Simulation summary

Within r2SCAN, TlInRe2O8 (P-3m1) is found to have an average net Bader charge per Tl atom of 0.90 e, an average net Bader charge per In atom of 0.98 e, an average net Bader charge per Re atom of 2.90 e and an average net Bader charge per O atom of -0.96 e.